First-principles data

With r2SCAN+U, we obtain for Ba2MnTaO6 in C2/c, no. 15 an energy above the ground-state hull of 4 meV/atom, a calculated density of 7.50 g/cm^3 and a formation energy with SOC of -3.072 eV per atom.